First-principles data

ScRh4ZnIn2 (space group P4/mmm)
functional: r2SCAN
absorption cross section per unit volume of a small sphere in water from 400 to 700 nm: 14 μm²/μm³
absorption cross section per unit volume of a small sphere in water from 700 to 1350 nm: 4.8 μm²/μm³

GaSb-I, defect pair of a Be-for-Ga substitution and Ga on the Sb site (Be(Ga)–Ga(Sb))
functional: HSE06
metastable E(-/2-) - E_VBM: 0.68 eV
metastable E_CBM - E(-/2-): 0.08 eV
metastable E(2-/3-) - E_VBM: 0.67 eV
metastable E_CBM - E(2-/3-): 0.08 eV

rubidium indium oxide (RbInO2) (space group No. 166)
functional: r²SCAN+D4
lowest ω_opt(Γ) (< 0 if imaginary): 81.35 cm⁻¹
average ε∞: 3.748
directionally averaged long-wavelength refractive index: 1.936
birefringence Δn (ne − no): -0.130

RbW3Cl9 (space group P-3)
functional: r²SCAN+U
Rb 4p PDOS per atom integrated over occupied states: 6.0
Rb 4p-band center vs. VBM (occupied states): -9.64 eV
W 5d PDOS per atom integrated over occupied states: 4.5
W 5d-band center vs. VBM (occupied states): -2.87 eV
Cl 3p PDOS per atom integrated over occupied states: 5.4
Cl 3p-band center vs. VBM (occupied states): -2.95 eV

ordered Ge0.25Si0.75 (space group No. 148), +1% [0001] uniaxial strain, lateral dimensions fixed
functional: HSE06
remark: doubtful
calculated electronic band gap: 0.24 eV

calcium indium oxide (CaIn2O4) (space group No. 227), N-for-O substitution (N(O)), at the defect's most favorable μ limit
functional: r²SCAN with HSE06 band edges
ΔEf(q = +2) with the Fermi energy at the VBM: 1.82 eV
ΔEf(q = +1) with the Fermi energy at the VBM: 2.11 eV
ΔEf(q = 0) with the Fermi energy at the VBM: 3.13 eV
ΔEf(q = -1) with the Fermi energy at the VBM: 5.32 eV

Y5Sc3As2P6 (space group R-3m)
functional: r2SCAN
isotropic shear modulus μ (Hill approximation): 62.79 GPa
aggregate Young's modulus Y (VRH): 153.0 GPa
elastic stiffness constant C11: 170.3 GPa
elastic stiffness constant C12: 45.33 GPa
elastic stiffness constant C13: 56.41 GPa
elastic stiffness constant C33: 158.7 GPa

Ru5Ir4 intermetallic (space group No. 139)
functional: r2SCAN
bulk elastic modulus: 357 GPa

Pb8Zr7TcO23F (space group No. 1)
functional: r2SCAN
remark: the magnetic order is undecided
max. atomic moment: 1.16 μB
volume magnetization μ0M: 0.04 T

LiBrO4·H2O (space group No. 15)
functional: r2SCAN
αe: 3.27
conduction-band polaron binding energy: 212 meV
e⁻ polaron eff. mass: 1.8 m_e
average LO phonon energy: 62 meV

strontium palladium arsenide (SrPd4As3) (space group No. 123)
functional: r2SCAN
Im ε_inter at ħω = 3 eV: 8.9
Im ε_inter at ħω = 5 eV: 6.1

vanadium chromium silicide (VCr2Si) (space group No. 131)
functional: r2SCAN
N(EF): 0.61 per eV per atom